La2MgO2Se2 in No. 137 | DFT-r2SCAN | unit cell volume (Z = 2): 305.9 Å³
Sc3PbSe4 in No. 221 | DFT-PBE | conventional cell volume: 183.7 Å³ | number of formula units Z: 1
CAuClSe in Cmcm | SevenNet-0+D3(BJ) (machine-learned potential) (remark: doubtful: it relaxed to a cell whose proportions differ from the given one's by over 8%) | cell volume: 508.9 Å³ | number of formula units Z: 4
VPt2Si3 in No. 26 | DFT (LDA) | unit cell volume (12 atoms): 167.1 Å³
Li3PSe3S in No. 8 | PBE+D3(BJ) | unit-cell volume: 335.9 Å³ | number of atoms in the cell: 16
La7MnBr12 in No. 2 | r²SCAN+rVV10 | cell volume (40 atoms): 1422 Å³
Cu3ZnAl2 in P-3m1 | DFT-r2SCAN | cell volume: 76.14 Å³ | number of atoms in the cell: 6
LuAu3Al7 in No. 167 | PET-OMat-S (machine-learned potential) | cell volume V (hexagonal axes): 1183 Å³ | number of atoms in the cell: 66 | volume per atom: 17.93 Å³
Ta2S in No. 129 | vdW-DF3-opt2 | unit cell volume: 100.6 Å³ | number of atoms in the cell: 6 | volume per atom: 16.77 Å³
FePd5 in P-62m | DFT-HSE06 | volume of the unit cell: 88.06 Å³ | number of formula units Z: 1
Pd6Te5Se in R32 | DFT-PBEsol | unit cell volume (hexagonal axes, 36 atoms): 738.2 Å³
HfNbN2 in No. 123 | MACE-MPA-0 (machine-learned potential) | unit cell volume (Z = 1): 45.40 Å³ | volume per atom: 11.35 Å³
GdIn7Se20 in No. 1 | r²SCAN+rVV10 | unit-cell volume: 802.5 Å³ | number of atoms in the cell: 28 | volume per atom: 28.66 Å³
LiTi4O8 in Cm | DFT-r2SCAN | volume of the unit cell (Z = 2): 294.8 Å³ | volume per atom: 11.34 Å³
Fe2GaGe in No. 225 | PET-OMat-S (machine-learned potential) | unit cell volume (16 atoms): 192.2 Å³
cubic boron nitride | non-SCC DFTB+LJ (tight binding) | unit cell volume: 53.21 Å³ | number of atoms in the cell: 8
InP (indium phosphide) | B3LYP | volume of the unit cell (Z = 4): 214.6 Å³
YWB4 in No. 55 | DFT-r2SCAN | unit cell volume (Z = 4): 254.4 Å³
Ag2Zn4Ga5 in C2/m | DFT-r2SCAN | cell volume: 372.5 Å³ | number of atoms in the cell: 22 | volume per atom: 16.93 Å³
CsLiCdTe2 in No. 119 | DFT-HSE06 | volume of the conventional unit cell (Z = 2): 345.6 Å³ | volume per atom: 34.56 Å³
CrCoP in No. 189 | DFT-r2SCAN | unit cell volume: 103.2 Å³ | number of formula units Z: 3
CoPd6Cu5 in No. 71 | DFT-r2SCAN | cell volume (24 atoms): 318.7 Å³
NbNi2In in P4/mmm | SCAN | unit cell volume: 60.06 Å³ | number of atoms in the cell: 4 | volume per atom: 15.02 Å³
TiAu2 in I4/mmm | DFT-PBEsol | unit-cell volume: 98.53 Å³ | number of formula units Z: 2
TaNi6Sn in P4/mmm | BEEF-vdW | unit cell volume: 102.9 Å³ | number of atoms in the cell: 8
Y4MgMn3O12 in No. 2 | r²SCAN+U | volume of the conventional unit cell (Z = 1): 222.2 Å³
Ni3Sb4O6F6 in I-43m | PBE+U | unit-cell volume (Z = 2): 550.6 Å³
Mg4AlSb in R-3m | SevenNet-0 (machine-learned potential) | unit-cell volume (hexagonal axes): 468.0 Å³ | number of atoms in the cell: 18
dyscrasite (Ag3Sb) in No. 25 | DFT-r2SCAN | volume of the unit cell: 78.79 Å³ | number of atoms in the cell: 4
Hg2Cd2Se3Te in No. 115 | WC | unit cell volume: 241.5 Å³ | number of formula units Z: 1 | volume per atom: 30.19 Å³
Ta5Nb5Rh2 in No. 12 | DFT-r2SCAN | cell volume V: 413.5 Å³ | number of atoms in the cell: 24 | volume per atom: 17.23 Å³
Na2HgSiS4 in No. 121 | PET-OMAD-S (machine-learned potential) | volume of the conventional unit cell: 384.8 Å³ | number of atoms in the cell: 16